Simulation summary

| compound | space group | system | theory | remark | result |
|---|---|---|---|---|---|
| TmAgSe2 | P212121 | Sr(Ag) defect | r2SCAN with HSE06 band edges | 4f levels left out | (0/+) charge transition level above the VBM 2.01 eV; (0/+) charge transition level below the CBM 0.04 eV |
| Ca3Al2O6 | I4/mmm | V(O) defect, 8g site at (0, 0.5, 0.08) | hybrid DFT (HSE06) | - | (+/2+) charge transition level above the VBM 2.92 eV; (+/2+) charge transition level below the CBM 1.29 eV; (0/+) charge transition level above the VBM 3.04 eV; (0/+) charge transition level below the CBM 1.17 eV; (-/0) charge transition level above the VBM 3.61 eV; (-/0) charge transition level below the CBM 0.59 eV |
| SrVO2(SeO3)F | Pbca | O(F) defect | r2SCAN with HSE06 band edges | - | (-/+) charge transition level above the VBM 1.90 eV; (-/+) charge transition level below the CBM 2.58 eV |
| CaCdSn2Se4 | P2/m | H(i) defect | r2SCAN+rVV10 with HSE06 band edges | - | (-/+) charge transition level above the VBM 0.17 eV; (-/+) charge transition level below the CBM 0.10 eV |
| BaNiO2 | Cmcm | Mn(Ni) defect | r2SCAN with HSE06 band edges | - | (0/+) charge transition level above the VBM 1.26 eV; (0/+) charge transition level below the CBM 1.42 eV; (-/0) charge transition level above the VBM 1.92 eV; (-/0) charge transition level below the CBM 0.76 eV |
| BaSc2Te4 | Pnma | K(Ba) defect | DD-RSH-CAM | - | (-/0) charge transition level above the VBM 0.02 eV; (-/0) charge transition level below the CBM 1.14 eV |
| LaZnSbO | P4/nmm | La vacancy | hybrid DFT (HSE06) | - | (-/0) charge transition level above the VBM 0.01 eV; (-/0) charge transition level below the CBM 0.57 eV; (2-/-) charge transition level above the VBM 0.05 eV; (2-/-) charge transition level below the CBM 0.53 eV; (3-/2-) charge transition level above the VBM 0.11 eV; (3-/2-) charge transition level below the CBM 0.47 eV |